Simulation summary

We ran r2SCAN meta-GGA on Pt<sub>2</sub>BaGeSb (P2<sub>1</sub>/m) and found that its elastic constant (C55) is 46.7 GPa, its elastic constant (C66) is 13.8 GPa and its elastic constant (C35) is 2.8 GPa. When Ba6Pd2AgAu (R3) is calculated with r2SCAN meta-GGA, the elastic constant (C15) is -0.3 GPa. When InRuCa2N (P4/mmm) is calculated with r2SCAN meta-GGA, the elastic constant (C11) is 141 GPa, the elastic constant (C12) is 7.6 GPa, the elastic constant (C13) is 53.0 GPa, the elastic constant (C33) is 342 GPa, the elastic constant (C44) is 58.2 GPa and the elastic constant (C66) is 14.1 GPa. We ran r2SCAN+rVV10 on Na<sub>2</sub>MgSe<sub>2</sub> (sodium magnesium selenide) (Ibam) and found that its elastic constant (C44) is 11.9 GPa, its elastic constant (C55) is 10.3 GPa and its elastic constant (C66) is 11.8 GPa. We ran r2SCAN meta-GGA on MgB<sub>9</sub>N (R-3m) and found that its elastic constant (C11) is 487 GPa, its elastic constant (C12) is 92.4 GPa, its elastic constant (C13) is 101 GPa, its elastic constant (C33) is 393 GPa, its elastic constant (C44) is 178 GPa and its elastic constant (C14) is -33.0 GPa. When beta-tellurium dioxide (Pbca) is calculated with r2SCAN+rVV10, the elastic constant (C11) is 179 GPa, the elastic constant (C12) is 13.0 GPa, the elastic constant (C13) is 9.2 GPa, the elastic constant (C22) is 76.5 GPa, the elastic constant (C23) is 22.0 GPa and the elastic constant (C33) is 32.6 GPa. We ran r2SCAN meta-GGA on Ni<sub>5</sub>Pt<sub>7</sub> intermetallic (Pmm2) and found that its elastic constant (C44) is 108 GPa, its elastic constant (C55) is 114 GPa and its elastic constant (C66) is 67.8 GPa. We ran r2SCAN meta-GGA on PrSn<sub>2</sub> intermetallic (Cmmm) and found that its elastic constant (C44) is 33.4 GPa, its elastic constant (C55) is 49.9 GPa and its elastic constant (C66) is 32.7 GPa.